{"formula": "CrPdPt2", "sg": "P4/mmm", "xc": "GGA-PBEsol", "energy of mixing from CrPt3 and CrPd3 in the Pm-3m structure [meV/atom]": -13.45}